DFT results

Within r²SCAN, HgZnTe2 (No. 115) is found to have a density of 6.80 g/cm^3, an energy relative to competing phases of 13 meV atom⁻¹ and a cohesive energy of 1.99 eV atom⁻¹.
Within r²SCAN, ScNiGe (No. 62) is found to have a density of 6.34 g/cm^3, an energy relative to competing phases of -63 meV atom⁻¹, a cohesive energy of 5.04 eV atom⁻¹ and a DOS at E_F of 0.43 per eV per atom.
K3Sc(O2)3 (P63/m) was studied in r²SCAN, where its density equals 2.41 g/cm^3 and its cohesive energy equals 3.94 eV atom⁻¹.
Within r2SCAN+rVV10, TaV2O6 (No. 136) is found to have a density of 6.68 g/cm^3, an energy relative to competing phases of 1 meV atom⁻¹, a cohesive energy of 6.81 eV atom⁻¹ and a DOS at E_F of 0.33 per eV per atom.
Rb2ReF6 (No. 225) was studied in r²SCAN, where its density equals 4.83 g/cm^3, its energy relative to competing phases equals 28 meV atom⁻¹ and its cohesive energy equals 4.35 eV atom⁻¹.
Within r²SCAN, half-Heusler LiAuSb is found to have a density of 8.52 g/cm^3, an energy relative to competing phases of -90 meV atom⁻¹ and a DOS at E_F of 0.38 per eV per atom.
V4WO13 (No. 25) (no spin) was studied in r²SCAN, where its density equals 4.26 g/cm^3 and its cohesive energy equals 5.95 eV atom⁻¹.
Within r²SCAN, TbNiAl4Ge2 (R-3m) is found to have a density of 5.30 g/cm^3, an energy relative to competing phases of -51 meV atom⁻¹ and a DOS at E_F of 0.16 per eV per atom.
H2SiO (Cmcm) was studied in r2SCAN+D4, where its density equals 1.61 g/cm^3 and its energy relative to competing phases equals 62 meV atom⁻¹.
CaLa2Au3Pb3 (No. 44) was studied in r²SCAN, where its density equals 9.83 g/cm^3, its energy relative to competing phases equals 18 meV atom⁻¹, its cohesive energy equals 3.97 eV atom⁻¹ and its DOS at E_F equals 0.45 per eV per atom.
Experiment gives ZrTiO4 (orthorhombic, Pbcn) a density of 5.15 g/cm³ (theoretical density from unit cell). ZrTiO4 (No. 121) (no spin) was studied in r²SCAN, where its density equals 5.36 g/cm^3 and its cohesive energy equals 7.04 eV atom⁻¹.
Within GGA-PBE, LaAgPb (No. 186) is found to have a density of 8.97 g/cm^3, an energy relative to competing phases of -70 meV atom⁻¹, a cohesive energy of 3.74 eV atom⁻¹ and a DOS at E_F of 0.11 per eV per atom.
Cs2CaBr4 (No. 139) was studied in r2SCAN+rVV10, where its density equals 3.68 g/cm^3, its energy relative to competing phases equals 8 meV atom⁻¹ and its cohesive energy equals 3.58 eV atom⁻¹.
Within r2SCAN+U, LiAg3Mn2O6 (C2/m) is found to have a density of 6.53 g/cm^3.
Within r²SCAN, PdCuAl2 (Fm-3m) is found to have a density of 6.84 g/cm^3, an energy relative to competing phases of 23 meV atom⁻¹, a cohesive energy of 4.36 eV atom⁻¹ and a DOS at E_F of 0.20 per eV per atom.
In experiments on Re3B (Cmcm), the density is 19.4 g/cm³. Re3B (No. 63) was studied in r²SCAN, where its density equals 19.20 g/cm^3, its energy relative to competing phases equals -25 meV atom⁻¹, its cohesive energy equals 7.43 eV atom⁻¹ and its DOS at E_F equals 0.54 per eV per atom.
Within r²SCAN, NdIrSb (No. 186) is found to have a density of 11.18 g/cm^3, an energy relative to competing phases of 33 meV atom⁻¹ and a DOS at E_F of 0.38 per eV per atom.
URuGe (Pnma) was studied in r²SCAN, where its density equals 12.12 g/cm^3, its energy relative to competing phases equals 14 meV atom⁻¹, its cohesive energy equals 5.76 eV atom⁻¹ and its DOS at E_F equals 0.53 per eV per atom.
Within GGA-PBEsol, K3LiI4 (No. 221) is found to have a density of 3.304 g/cm^3, an average distance from each atom to its closest neighbor of 3.411 Å, an a-axis lattice constant of 6.822 Å, a mean nearest-neighbour (NN) distance of potassium for a coordination number of 6 of 3.411 Å and a mean nearest-neighbour (NN) distance of lithium for a coordination number of 6 of 3.411 Å.
Within r²SCAN, PtSiS (No. 198) is found to have a density of 8.65 g/cm^3, an energy relative to competing phases of 36 meV atom⁻¹ and a cohesive energy of 5.23 eV atom⁻¹.
RbNbO3 (No. 74) was studied in r2SCAN+rVV10, where its density equals 3.61 g/cm^3, its energy relative to competing phases equals 85 meV atom⁻¹ and its cohesive energy equals 5.91 eV atom⁻¹.
PtSc6Cl10 (No. 2) was studied in r2SCAN+rVV10, where its density equals 3.42 g/cm^3, its energy relative to competing phases equals 0 meV atom⁻¹ and its cohesive energy equals 4.80 eV atom⁻¹.
Within GGA-PBE, Dy2Se3 (No. 62) is found to have a density of 7.57 g/cm^3 and an energy relative to competing phases of 25 meV atom⁻¹.
CsTl4F5 (No. 85) was studied in GGA-PBE, where its density equals 6.73 g/cm^3, its energy relative to competing phases equals 5 meV atom⁻¹ and its cohesive energy equals 3.36 eV atom⁻¹.
NaBaPo3 (Cmcm) (no spin) was studied in r2SCAN+rVV10, where its density equals 6.42 g/cm^3, its cohesive energy equals 3.10 eV atom⁻¹ and its DOS at E_F equals 0.319 per eV per atom.
Within r2SCAN+rVV10, Y2AsO4(N3) (P-1) is found to have a density of 4.11 g/cm^3, an energy relative to competing phases of 122 meV atom⁻¹ and a cohesive energy of 5.86 eV atom⁻¹.
Within r²SCAN, LiBiF6 (No. 148) is found to have a density of 5.18 g/cm^3 and an energy relative to competing phases of -108 meV atom⁻¹.
Mg6PtCd2 (No. 189) was studied in r²SCAN, where its density equals 5.13 g/cm^3, its energy relative to competing phases equals 18 meV atom⁻¹, its cohesive energy equals 2.32 eV atom⁻¹ and its DOS at E_F equals 0.35 per eV per atom.
Within r²SCAN, ScWRe (Imma) is found to have a density of 12.95 g/cm^3, an energy relative to competing phases of -4 meV atom⁻¹, a cohesive energy of 6.71 eV atom⁻¹ and a DOS at E_F of 0.55 per eV per atom.
Within r2SCAN+D4, ScPS4 (P-1) is found to have a density of 2.56 g/cm^3 and an energy relative to competing phases of -48 meV atom⁻¹.
Within r²SCAN, KCl3 (No. 166) is found to have a density of 2.22 g/cm^3 and a cohesive energy of 2.34 eV atom⁻¹.
Within r2SCAN+U, Li5Fe2O7 (No. 2) is found to have a density of 3.67 g/cm^3 and an energy relative to competing phases of 3 meV atom⁻¹.